DFT results

1. monolayer MgI2 stacked on monolayer WSSe: r²SCAN+rVV10 interlayer binding energy 12.4 meV/Å², interlayer distance 3.69 Å, interfacial dipole -0.0720 eV
2. monolayer Mo0.25W0.75Te2 stacked on monolayer WSSe: r²SCAN+rVV10 interlayer binding energy 17.6 meV/Å², interlayer distance 3.75 Å, interfacial dipole -0.0193 eV